crystal, symmetry, theory, result
RbCaSbCl₆, P312, PBEsol0, conventional cell volume 299.1 Å³; number of formula units Z 1; volume per atom 33.23 Å³
Cs₂MgTe₂ (cesium magnesium telluride), P4₂/mnm, r2SCAN+rVV10, unit-cell volume (Z = 4) 1098 Å³; volume per atom 54.91 Å³